{"compound": "In2GaAlO6", "space_group": "R3", "method": "PBEsol", "unit cell volume (hexagonal axes) [Å³]": 326.1, "number of formula units Z": 3}
{"compound": "AlSb", "space_group": "Pa-3", "method": "r2SCAN+rVV10", "unit cell volume [Å³]": 427.4, "number of atoms in the cell": 16, "volume per atom [Å³]": 26.71}
{"compound": "Cd3S2Se", "space_group": "R3m", "method": "vdW-DF-cx", "unit cell volume (hexagonal axes, 18 atoms) [Å³]": 471.9, "volume per atom [Å³]": 26.22}
{"compound": "tetragonal AgGaS2", "method": "r2SCAN+rVV10", "unit cell volume (Z = 4) [Å³]": 339.4, "volume per atom [Å³]": 21.21}
{"compound": "B3 BeSe", "method": "PBEsol", "unit cell volume (Z = 4) [Å³]": 135.4}
{"compound": "Cl3Ti", "space_group": "P-31m", "method": "vdW-DF-C09", "unit cell volume [Å³]": 174.6, "number of formula units Z": 2}
{"compound": "B2CoIr2Sc", "space_group": "Cccm", "method": "PBEsol", "unit cell volume (24 atoms) [Å³]": 285.1, "volume per atom [Å³]": 11.88}
{"compound": "MoPt3Cu2", "space_group": "P4/mmm", "method": "r2SCAN", "unit cell volume [Å³]": 84.31, "number of atoms in the cell": 6}
{"compound": "AlCu4Y5", "space_group": "P4/mmm", "method": "r2SCAN+SOC", "unit cell volume (10 atoms) [Å³]": 213.3, "volume per atom [Å³]": 21.33}
{"compound": "ThSb3N", "space_group": "P4/nmm", "method": "r2SCAN+rVV10", "unit cell volume (10 atoms) [Å³]": 254.3}
{"compound": "Ag2AlInO4", "space_group": "P-3m1", "method": "PET-OMAD-S+D3(BJ) (machine-learned potential)", "unit cell volume [Å³]": 99.72, "number of formula units Z": 1, "volume per atom [Å³]": 12.46}
{"compound": "Ga2Zr", "space_group": "Imma", "method": "r2SCAN", "unit cell volume [Å³]": 209.0, "number of atoms in the cell": 12}
{"compound": "Ba7BeO32Sn12", "space_group": "Cm", "method": "r2SCANh", "unit cell volume (104 atoms) [Å³]": 1660}
{"compound": "CoPtGa8", "space_group": "Cmmm", "method": "PBEsol", "unit cell volume (20 atoms) [Å³]": 351.6}
{"compound": "NiPt3Ta", "space_group": "C2/c", "method": "SevenNet-0 (machine-learned potential)", "unit cell volume (20 atoms) [Å³]": 303.9}
{"compound": "F6TiV", "space_group": "P2_1/c", "method": "r2SCAN+U", "unit cell volume (Z = 2) [Å³]": 225.9, "volume per atom [Å³]": 14.12}
{"compound": "Ag2FO", "space_group": "Imma", "method": "r2SCAN", "unit cell volume [Å³]": 223.7, "number of atoms in the cell": 16}
{"compound": "TaPd2Se4", "space_group": "Pnma", "method": "r2SCAN+rVV10", "unit cell volume (56 atoms) [Å³]": 1198}
{"compound": "Al3InP2Sb2", "space_group": "Cmm2", "method": "PBEsol", "unit cell volume (16 atoms) [Å³]": 409.9}
{"compound": "Ga2InO6Sc", "space_group": "P-3m1", "method": "PBE", "unit cell volume (10 atoms) [Å³]": 118.3}
{"compound": "CaLaSe2", "space_group": "P4/mmm", "method": "r2SCAN", "unit cell volume [Å³]": 109.9, "number of formula units Z": 1}
{"compound": "ordered Mg0.5Zn0.5O", "space_group": "R-3m", "method": "PBEsol", "unit cell volume (hexagonal axes, 12 atoms) [Å³]": 114.4}
{"compound": "SbSeCl", "space_group": "P63mc", "method": "r2SCAN+D3(BJ)", "unit cell volume [Å³]": 168.5, "number of formula units Z": 2}
{"compound": "GePb3S4", "space_group": "R-3m", "method": "HSE06", "unit cell volume (hexagonal axes, 24 atoms) [Å³]": 594.6, "volume per atom [Å³]": 24.77}
{"compound": "CsNaSe3Zr", "space_group": "Cmcm", "method": "r2SCAN+rVV10", "unit cell volume [Å³]": 771.6, "number of formula units Z": 4}
{"compound": "SbTe3Tl3", "space_group": "R3m", "method": "PBE", "unit cell volume (hexagonal axes, 21 atoms) [Å³]": 795.1}
{"compound": "B5P2AsBi2", "space_group": "P1", "method": "PBEsol", "unit cell volume [Å³]": 148.6, "number of atoms in the cell": 10, "volume per atom [Å³]": 14.86}
{"compound": "Li3PuTi2S6", "space_group": "C2/m", "method": "r2SCAN", "unit cell volume (Z = 2) [Å³]": 431.8}
{"compound": "Hg2S4Se3Zn5", "space_group": "R3m", "method": "PBEsol", "unit cell volume (hexagonal axes) [Å³]": 931.9, "number of formula units Z": 3, "volume per atom [Å³]": 22.19}
{"compound": "LiN5Ti4", "space_group": "C2/m", "method": "r2SCAN", "unit cell volume (Z = 2) [Å³]": 186.4, "volume per atom [Å³]": 9.320}
{"compound": "GaAl3N2As2", "space_group": "R3m", "method": "PBEsol", "unit cell volume (hexagonal axes) [Å³]": 382.1, "number of formula units Z": 3}
{"compound": "HLiPd", "space_group": "P4/mmm", "method": "r2SCAN", "unit cell volume [Å³]": 29.91, "number of atoms in the cell": 3}